DFT results

Calculations on ordered Ge0.25Si0.75S2 [P-4] with HSE06 yield a theoretical least direct gap of 3.84 eV and a theoretical band gap with spin-orbit coupling of 3.77 eV.